First-principles data

We ran HSE06+D3 on Ba3Ta2Se9 [P21/c] and found that its cell volume V (Z = 4) is 1504 Å³ and its volume per atom is 26.86 Å³.
We ran LDA on Y3Au2Ga [P4/mmm] and found that its volume of the unit cell (Z = 1) is 129.6 Å³ and its volume per atom is 21.60 Å³.